{"formula": "YPt2Zn3", "sg": "P6/mmm", "xc": "r2SCAN", "conventional cell volume (Z = 1) [Å³]": 102.0}
{"formula": "LiSbO3", "sg": "Fddd", "xc": "r2SCAN", "volume of the conventional unit cell [Å³]": 944.0, "number of formula units Z": 16}
{"formula": "Ir2SnPb3", "sg": "Pn-3m", "xc": "HSE06", "volume of the conventional unit cell (12 atoms) [Å³]": 280.0}
{"formula": "LuTiRu2", "sg": "Fm-3m", "xc": "LDA", "unit-cell volume [Å³]": 246.2, "number of formula units Z": 4}
{"formula": "WSe2", "sg": "P-6m2", "xc": "PET-OMAD-S+D3(BJ) (machine-learned potential)", "unit cell volume (Z = 1) [Å³]": 61.58}
{"formula": "Rh6Cd2B", "sg": "Fm-3m", "xc": "r2SCAN", "conventional cell volume (Z = 4) [Å³]": 510.5}
{"formula": "BiGaSeO6", "sg": "P312", "xc": "SCAN+rVV10", "unit cell volume (Z = 1) [Å³]": 107.8}
{"formula": "LaLuO3", "sg": "C2/m", "xc": "PBEsol", "unit cell volume [Å³]": 287.7, "number of formula units Z": 4}